{"compound": "Al2In3N4As", "space_group": "No. 160", "system": "-3% (10-10) biaxial strain", "method": "DFT-r2SCAN", "density of states within about 0.2 eV of the Fermi level [states/eV per atom]": 0.051, "energy relative to the unstrained cell [meV/atom]": 20.11, "mean in-plane stress, positive in tension [GPa]": -6.709}
{"compound": "InCu4Lu", "space_group": "No. 186", "method": "r²SCAN, from the Fermi surface", "mean plasma frequency [eV]": 2.35}
{"compound": "CaCuP2O7", "space_group": "P21/c", "system": "at 300 K", "method": "DFT-r2SCAN", "lattice thermal conductivity (a) [W/(m K)]": 2.4, "lattice thermal conductivity (b) [W/(m K)]": 3.2, "lattice thermal conductivity (c) [W/(m K)]": 2.8}
{"compound": "YInTeO6", "space_group": "P-31c", "system": "electrons", "method": "r²SCAN with spin–orbit coupling", "Seebeck coefficient at 600 K (doping 1e+18 per cm³) [μV/K]": -472, "Seebeck coefficient at 600 K (doping 1e+19 per cm³) [μV/K]": -277, "Seebeck coefficient at 600 K (doping 1e+20 per cm³) [μV/K]": -110}
{"compound": "U2YCs3Se6", "space_group": "No. 12", "method": "r²SCAN+rVV10", "nearest neighbours (Y–Se) [Å]": 2.90, "nearest neighbours (U–Se) [Å]": 2.96, "nearest neighbours (Cs–Se) [Å]": 3.57}
{"compound": "AgLaO3", "space_group": "No. 57", "system": "300 K", "method": "DFT-r2SCAN", "lattice thermal conductivity within one 100 nm grain (a) [W/(m K)]": 3.2, "lattice thermal conductivity within one 100 nm grain (b) [W/(m K)]": 3.3, "lattice thermal conductivity within one 100 nm grain (c) [W/(m K)]": 5.9}
{"compound": "Pt8Fe2Nb", "space_group": "No. 12", "method": "DFT-r2SCAN", "net moment [μB per atom]": 0.74}
{"compound": "AuTa8", "space_group": "No. 139", "method": "DFT-r2SCAN", "permittivity at 633 nm (ε1)": -6.2, "permittivity at 633 nm (ε2)": 22}
{"compound": "Ti2PoO6", "space_group": "P-1", "method": "r²SCANh", "net moment [μB per atom]": 0.00}
{"compound": "SnCuLiMgS4", "space_group": "No. 82", "system": "+3% (001) biaxial strain", "method": "DFT-HSE06", "lattice constant a [Å]": 5.732, "lattice constant c [Å]": 10.64, "density [g/cm³]": 3.247, "mean distance to the nearest neighbour [Å]": 2.389, "shortest distance from Cu to its first shell of neighbours [Å]": 2.353, "longest distance from Cu to its first shell of neighbours [Å]": 2.353}
{"compound": "V2ZrCaO8", "space_group": "No. 119", "system": "substitutional chromium on the zirconium site (Cr_Zr)", "method": "r²SCAN with HSE06 band edges", "transition level above valence band (-1/-2) [eV]": 3.70, "transition level below conduction band (-1/-2) [eV]": 0.28}
{"compound": "BaCaLa2In4", "space_group": "R-3m", "method": "DFT-r2SCAN", "volume [Å³ per atom]": 32.3}
{"compound": "Mn5Si3-type pentatitanium trisilicide", "method": "DFT-r2SCAN", "electrons per atom (filled shells, Ti 3d)": 3.0, "band centre from the Fermi level (filled shells, Ti 3d) [eV]": -1.67, "electrons per atom (filled shells, Si 3p)": 3.2, "band centre from the Fermi level (filled shells, Si 3p) [eV]": -3.06}
{"compound": "Ga2AuCa5", "space_group": "No. 140", "method": "DFT-r2SCAN", "absorption of a small sphere in water (400 to 700 nm) [μm²/μm³]": 41, "absorption of a small sphere in water (700 to 1350 nm) [μm²/μm³]": 7.1}
{"compound": "Ta3YN6", "space_group": "No. 176", "method": "DFT-r2SCAN", "density [g/cm³]": 9.61, "energy above competing phases [meV/atom]": 97, "cohesive energy [eV/atom]": 7.01}
{"compound": "Ca2Fe2TaN5", "space_group": "C2/m", "method": "DFT-r2SCAN", "largest atomic moment [μB]": 3.12, "magnetisation [T]": 0.00, "lead of parallel spins over the best other order [meV per magnetic atom]": -332}
{"compound": "Cr3W2Ge", "space_group": "No. 166", "method": "DFT-r2SCAN", "net moment [μB per atom]": 0.02}
{"compound": "Y3O3S", "space_group": "No. 148", "method": "DFT-r2SCAN", "field gradient Vzz (Y) [×10²¹ V/m²]": 3.28, "field gradient's asymmetry (Y)": 0.49, "field gradient Vzz (O) [×10²¹ V/m²]": -1.34, "field gradient's asymmetry (O)": 0.49, "quadrupole coupling size (O) [MHz]": 0.828, "highest NQR line (O) [MHz]": 0.238}
{"compound": "MoO3", "space_group": "Pc", "experimental value": "MoO3 (Pnma): band gap = 2.9 eV (direct)", "method": "r²SCAN+rVV10", "computed band gap [eV]": 1.46}
{"compound": "Ag2Nb", "space_group": "No. 71", "system": "constrained to the NbPt2 lattice", "method": "LDA+SOC", "density of states within about 0.2 eV of the Fermi level [states/eV per atom]": 0.716, "mean Fermi velocity [10⁵ m/s]": 3.697}
{"compound": "HgNp2Cl6", "space_group": "C2/m", "method": "r²SCAN+rVV10 shifted to the HSE06 gap", "refractive index at 589 nm (nearly perpendicular to the ab plane)": 1.85, "refractive index at 589 nm (along b)": 1.86, "refractive index at 589 nm (at 4° from a)": 1.90}
{"compound": "CaPdCuZn", "space_group": "R3m", "method": "DFT-r2SCAN", "reflectance (450 nm) [%]": 52, "reflectance (550 nm) [%]": 54, "reflectance (633 nm) [%]": 65, "reflectance (650 nm) [%]": 67}
{"compound": "MoTlF4", "space_group": "No. 15", "method": "r²SCAN+U", "electrons per atom (filled shells, Tl 6s)": 1.8, "band centre from the valence band top (filled shells, Tl 6s) [eV]": -2.78, "electrons per atom (filled shells, Tl 6p)": 0.5, "band centre from the valence band top (filled shells, Tl 6p) [eV]": -3.82, "electrons per atom (filled shells, Mo 4d)": 3.8, "band centre from the valence band top (filled shells, Mo 4d) [eV]": -2.51}
{"compound": "Al4GaSb5", "space_group": "No. 119", "method": "DFT-r2SCAN", "remark": "without LO-TO splitting", "top optical phonon [cm⁻¹]": 342}
{"compound": "BaSixGe1−xO3 (x = 0.375)", "space_group": "No. 19", "system": "random alloy", "method": "DFT-HSE06", "computed band gap [eV]": 5.66}
{"compound": "Ba2(BO3)Cl", "space_group": "P-3m1", "method": "DFT-r2SCAN", "volume [Å³ per atom]": 20.0}
{"compound": "In3AlN3Sb", "space_group": "P3m1", "method": "DFT-r2SCAN", "density [g/cm³]": 6.058, "mean distance to the nearest neighbour [Å]": 2.145, "lattice constant a [Å]": 3.343, "lattice constant c [Å]": 15.16, "mean distance from the Sb site to its 4 nearest neighbours [Å]": 3.225}
{"compound": "ScxBi1−xVO4 (x = 0.5)", "space_group": "No. 141", "system": "random alloy", "method": "DFT-r2SCAN", "mixing energy [meV/atom]": 22.1, "interaction parameter [eV per shared site]": 0.530, "density [g/cm³]": 5.14, "volume above Vegard's law [%]": 0.3}
{"compound": "GaCuO", "space_group": "No. 129", "method": "DFT-r2SCAN", "volume [Å³ per atom]": 12.1}
{"compound": "zirconium nitride bromide", "space_group": "No. 166", "system": "hydrogen interstitial (H_i), under the most favorable growth conditions for the defect", "method": "r²SCAN+rVV10 with HSE06 band edges", "formation energy with Fermi level in mid gap [eV]": 1.00}
{"compound": "Ru2Y7Te2", "space_group": "No. 44", "method": "DFT-r2SCAN", "energy of formation [eV per atom]": -0.78}
{"compound": "Fe2Ca3Si3O12", "space_group": "No. 230", "experimental value": "bulk modulus = 159 GPa (garnet, 300 K, natural sample, K' fixed at 4, high-pressure compression)", "method": "r²SCAN+U", "bulk modulus [GPa]": 155}